1. AsP₃ [Pm, #6], at 600 K: r2SCAN+rVV10 median group velocity of heat-carrying phonons along the direction of lowest thermal conductivity 1.3 km/s, κ-weighted median phonon lifetime for transport along the least conductive direction 3.0 ps
2. AlTi₄N₃ MAX phase, at 300 K: r²SCAN median group velocity of heat-carrying phonons along the direction of lowest thermal conductivity 3.3 km/s, κ-weighted median phonon lifetime for transport along the least conductive direction 17 ps
3. PtP₂S₆ [R3, #146], at 600 K: r2SCAN+rVV10 median group velocity of heat-carrying phonons along the direction of lowest thermal conductivity 1.8 km/s, κ-weighted median phonon lifetime for transport along the least conductive direction 23 ps
4. thulium oxyiodide [P4/nmm, #129], at 300 K: r2SCAN+rVV10 median vg (heat carriers, highest-κ direction) 1.9 km/s, median relaxation time τ of the heat carriers in the direction of maximum thermal conductivity 6.1 ps
5. CaNi₂O₃(O₂) [Pmmn, #59], at 600 K: r2SCAN+U median group velocity of heat-carrying phonons along the direction of lowest thermal conductivity 2.3 km/s, κ-weighted median phonon lifetime for transport along the least conductive direction 5.0 ps
6. Ni₂PdO₄ [Cmmm, #65], at 300 K: r2SCAN+U median group velocity of heat-carrying phonons along the direction of lowest thermal conductivity 2.9 km/s, κ-weighted median phonon lifetime for transport along the least conductive direction 20 ps
7. moncheite (platinum ditelluride), at 300 K: r2SCAN+rVV10 median group velocity of heat-carrying phonons along the direction of lowest thermal conductivity 0.69 km/s, κ-weighted median phonon lifetime for transport along the least conductive direction 29 ps
8. U₂(C₂O₄)F₆·2H₂O [C2/c, #15], at 300 K: r2SCAN+U median speed of heat-carrying phonons 2.6 km/s
9. BaGaAlSe4 [P4/nbm], at 300 K: r2SCAN+rVV10 median vg (heat carriers, highest-κ direction) 1.6 km/s, median relaxation time τ of the heat carriers in the direction of maximum thermal conductivity 10 ps
10. Ba₃Co(CN)₃ [P6₃/m, #176], at 300 K: r²SCAN median group velocity of heat-carrying phonons along the direction of lowest thermal conductivity 1.4 km/s
11. Ag₂MgP₂S₆ [C2/c, #15], at 300 K: r2SCAN+rVV10 median group velocity of heat-carrying phonons along the direction of lowest thermal conductivity 1.2 km/s, κ-weighted median phonon lifetime for transport along the least conductive direction 6.8 ps
12. Ge2P2S6 [P21/c], at 600 K: r²SCAN median group velocity of heat-carrying phonons along the direction of lowest thermal conductivity 1.5 km/s, κ-weighted median phonon lifetime for transport along the least conductive direction 7.4 ps
13. YScOSe2 [P4/nmm], at 300 K: r²SCAN median group velocity of heat-carrying phonons along the direction of lowest thermal conductivity 1.9 km/s, κ-weighted median phonon lifetime for transport along the least conductive direction 17 ps
14. SrAc₂H₄S₂ [I4/mmm, #139], at 300 K: r²SCAN median group velocity of heat-carrying phonons along the direction of lowest thermal conductivity 1.7 km/s, κ-weighted median phonon lifetime for transport along the least conductive direction 54 ps
15. LaYO₂Se [P2₁/m, #11], at 600 K: r²SCAN median group velocity of heat-carrying phonons along the direction of lowest thermal conductivity 1.9 km/s, κ-weighted median phonon lifetime for transport along the least conductive direction 8.2 ps
16. RbNaPb₂As₂ [P3m1, #156], at 300 K: r2SCAN+rVV10 median group velocity of heat-carrying phonons along the direction of lowest thermal conductivity 0.80 km/s, κ-weighted median phonon lifetime for transport along the least conductive direction 9.4 ps
17. AgAsO₄ [C2/c, #15], at 300 K: r²SCAN median vg (heat carriers, highest-κ direction) 2.2 km/s, median relaxation time τ of the heat carriers in the direction of maximum thermal conductivity 17 ps
18. ilmenite sodium bismuthate, at 300 K: r²SCAN median group velocity of heat-carrying phonons along the direction of lowest thermal conductivity 1.5 km/s, κ-weighted median phonon lifetime for transport along the least conductive direction 19 ps
19. CsYCdSe₃ [Cmcm, #63], at 600 K: r2SCAN+rVV10 median group velocity of heat-carrying phonons along the direction of lowest thermal conductivity 0.88 km/s, κ-weighted median phonon lifetime for transport along the least conductive direction 5.0 ps
20. stibnite antimony trisulfide [Pnma, #62], at 300 K: r2SCAN+rVV10 median group velocity of heat-carrying phonons along the direction of lowest thermal conductivity 1.4 km/s, κ-weighted median phonon lifetime for transport along the least conductive direction 22 ps
21. PdSnSe₃ [C2/m, #12], at 600 K: r2SCAN+rVV10 median vg (heat carriers, highest-κ direction) 2.0 km/s, median relaxation time τ of the heat carriers in the direction of maximum thermal conductivity 5.7 ps
22. CuCoGaF₆ [P3̄1c, #163], at 300 K: r2SCAN+U median group velocity of heat-carrying phonons along the direction of lowest thermal conductivity 1.1 km/s, κ-weighted median phonon lifetime for transport along the least conductive direction 1.3 ps
23. RbVF₄·2H₂O [C2/c, #15], at 300 K: r2SCAN+U median speed of heat-carrying phonons 1.5 km/s
24. CrSiF₆ [P1̄, #2], at 300 K: r2SCAN+U median vg (heat carriers, highest-κ direction) 2.5 km/s, median relaxation time τ of the heat carriers in the direction of maximum thermal conductivity 3.5 ps